First-principles data

Q: What does DFT (PBEsol) give for ZnCu2 [Fd-3m]?
A: The cell volume is 304.7 Å³, the number of formula units Z is 8 and the volume per atom is 12.70 Å³.

Q: What does r²SCAN+rVV10 give for Cs2TeSe4 [C2/m]?
A: The cell volume is 491.5 Å³ and the number of formula units Z is 2.

Q: What does r2SCAN meta-GGA give for Zn2SeTe [R-3m]?
A: The cell volume (hexagonal axes) is 253.2 Å³, the number of formula units Z is 3 and the volume per atom is 21.10 Å³.

Q: What does DFT (PBEsol) give for Sc5Hf3N8 [R-3m]?
A: The cell volume (hexagonal axes) is 538.1 Å³ and the number of atoms in the cell is 48.

Q: What does r²SCAN+U give for MgFeSi(PO4)3 [R3c]?
A: The cell volume (hexagonal axes) is 1209 Å³, the number of formula units Z is 6 and the volume per atom is 11.19 Å³.

Q: What does DFT (PBEsol) give for Li2TlPBr6 [R-3]?
A: The cell volume (hexagonal axes) is 863.6 Å³ and the number of atoms in the cell is 30.

Task: estimate the r2SCAN meta-GGA result for Zr2TiNi2Pd2As4 [Pm].
Answer: cell volume 184.0 Å³ and number of formula units Z 1

Q: What does r2SCAN meta-GGA give for Ta3GeC2 [P63/mmc]?
A: The cell volume is 156.8 Å³, the number of atoms in the cell is 12 and the volume per atom is 13.07 Å³.

Task: estimate the r2SCAN meta-GGA result for TiTa2Nb2 [C2/m].
Answer: cell volume 178.4 Å³ and number of atoms in the cell 10

Q: What does DFT (PBEsol) give for face-centered cubic Ni?
A: The cell volume is 41.50 Å³ and the number of atoms in the cell is 4.

Q: What does r²SCAN+rVV10 give for AgGa4P3Se2 [C2]?
A: The cell volume is 1737 Å³ and the number of atoms in the cell is 80.

Q: What does r2SCAN meta-GGA give for WCu [P-3]?
A: The cell volume (Z = 40) is 1106 Å³.